Computed values

Within r2SCAN, the (111) pyrite-type SiP2 surface (space group Pa-3) (terminated by P over 4 Si and, on the other side, terminated by 3 P over 3 P) is found to have a mean surface energy γ of 1.09 J m-2 and a mean direction-averaged surface stress (tensile positive) of 1.8 N/m.